{"compound": "SnGeSbP", "space_group": "P4mm", "method": "rev-vdW-DF2", "volume of the unit cell (4 atoms) [Å³]": 97.08, "volume per atom [Å³]": 24.27}
{"compound": "GaAlSb2", "space_group": "P-4m2", "method": "PET-OMat-S+D3(BJ) (machine-learned potential)", "volume of the unit cell [Å³]": 116.0, "number of formula units Z": 1, "volume per atom [Å³]": 29.00}
{"compound": "ScAl3N4", "space_group": "Pmn21", "method": "r²SCAN", "volume of the unit cell [Å³]": 180.5, "number of formula units Z": 2}
{"compound": "ScTiAl", "space_group": "P63/mmc", "method": "r²SCAN", "volume of the conventional unit cell [Å³]": 113.6, "number of atoms in the cell": 6}
{"compound": "m-zirconia", "method": "r²SCAN", "unit cell volume [Å³]": 141.7, "number of atoms in the cell": 12}
{"compound": "Ni5In2", "space_group": "Cccm", "method": "PET-OMat-S (machine-learned potential)", "conventional cell volume (28 atoms) [Å³]": 381.8}
{"compound": "CaHf2TiN4", "space_group": "Imma", "method": "r²SCAN", "unit-cell volume [Å³]": 373.8, "number of atoms in the cell": 32}
{"compound": "Zn5S4Te", "space_group": "I-4m2", "method": "r²SCAN", "volume of the conventional unit cell [Å³]": 424.1, "number of formula units Z": 2}
{"compound": "NaLiCl2", "space_group": "R-3m", "method": "PET-OMat-S (machine-learned potential)", "conventional cell volume (hexagonal axes) [Å³]": 239.8, "number of formula units Z": 3, "volume per atom [Å³]": 19.99}
{"compound": "InGaAsP", "space_group": "R3m", "method": "GFN1-xTB (tight binding)", "cell volume (hexagonal axes, 24 atoms) [Å³]": 602.1, "volume per atom [Å³]": 25.09}
{"compound": "AuCuS", "space_group": "Cmcm", "method": "N12", "unit cell volume [Å³]": 218.8, "number of atoms in the cell": 12}
{"compound": "BeHg3O4", "space_group": "I-42m", "method": "PET-OMat-S (machine-learned potential)", "cell volume V [Å³]": 234.0, "number of atoms in the cell": 16}
{"compound": "Sc5ZrN4", "space_group": "C2/m", "method": "r²SCAN", "volume of the unit cell (Z = 2) [Å³]": 282.6}
{"compound": "TiGeO4", "space_group": "P2/c", "method": "r²SCAN", "volume of the unit cell (Z = 2) [Å³]": 116.2}
{"compound": "SrMg5", "space_group": "P6/mmm", "method": "HSE12s", "cell volume V [Å³]": 169.2, "number of formula units Z": 1}
{"compound": "Cu2Co5O8", "space_group": "P2/m", "method": "r2SCAN+U", "volume of the conventional unit cell [Å³]": 312.6, "number of formula units Z": 2, "volume per atom [Å³]": 10.42}
{"compound": "Cs2CuAlI6", "space_group": "Fm-3m", "method": "r²SCAN", "volume of the unit cell (40 atoms) [Å³]": 1495, "volume per atom [Å³]": 37.37}
{"compound": "GdPt2Si2", "space_group": "P4/nmm", "method": "r2SCAN+rVV10", "unit-cell volume (10 atoms) [Å³]": 171.7, "volume per atom [Å³]": 17.17}
{"compound": "tantalum dioxyfluoride", "space_group": "Pmma", "method": "r2SCAN+rVV10", "unit cell volume [Å³]": 118.9, "number of atoms in the cell": 8, "volume per atom [Å³]": 14.86}
{"compound": "Y2TiVO6", "space_group": "P21/c", "method": "r2SCAN+U", "unit cell volume [Å³]": 229.4, "number of formula units Z": 2}
{"compound": "Sc4ZrFe5", "space_group": "P4/mmm", "method": "GGA-PBEsol", "unit-cell volume (Z = 1) [Å³]": 148.4}
{"compound": "B1 indium nitride", "method": "GGA-PBEsol", "unit cell volume (8 atoms) [Å³]": 100.5, "volume per atom [Å³]": 12.57}
{"compound": "Pb2Zn5S5Se2", "space_group": "R3m", "method": "GGA-PBEsol", "volume of the unit cell (hexagonal axes, 42 atoms) [Å³]": 992.6}
{"compound": "Cd4STe3", "space_group": "P3m1", "method": "PBEsol+D3(BJ)", "volume of the unit cell [Å³]": 242.5, "number of formula units Z": 1, "volume per atom [Å³]": 30.31}
{"compound": "KSnAs", "space_group": "P63/mmc", "method": "DFT-LDA", "unit cell volume [Å³]": 184.6, "number of formula units Z": 2, "volume per atom [Å³]": 30.76}
{"compound": "Ag2HfCl6", "space_group": "P-31m", "method": "r2SCAN+rVV10", "unit-cell volume [Å³]": 213.3, "number of atoms in the cell": 9}
{"compound": "Al5GaAs4Sb2", "space_group": "P1", "method": "AM05", "cell volume (12 atoms) [Å³]": 301.7}
{"compound": "beryllium", "space_group": "P63/mmc", "method": "GGA-PBEsol", "unit cell volume [Å³]": 15.71, "number of atoms in the cell": 2}
{"compound": "Pb2HgSn2S5", "space_group": "R-3m", "method": "GGA-PBEsol", "unit cell volume (hexagonal axes, Z = 3) [Å³]": 712.1}
{"compound": "TiTaIrRu5", "space_group": "Pmm2", "method": "GGA-PBEsol", "cell volume [Å³]": 112.9, "number of formula units Z": 1, "volume per atom [Å³]": 14.11}
{"compound": "copper gallium oxide", "space_group": "P3m1", "method": "PBE+D3(BJ)", "conventional cell volume (Z = 3) [Å³]": 140.7}
{"compound": "ZrNbV4Ir2", "space_group": "Pm", "method": "r²SCAN", "unit cell volume [Å³]": 121.1, "number of atoms in the cell": 8, "volume per atom [Å³]": 15.13}